{"compound": "Rh5PrP2", "space_group": "Immm", "method": "r²SCAN", "remark": "4f moments left out", "total magnetic moment [μB/formula unit]": 0.00}
{"compound": "Ag3Y5", "space_group": "P4/mmm", "method": "r²SCAN", "total magnetic moment [μB/formula unit]": 0.00}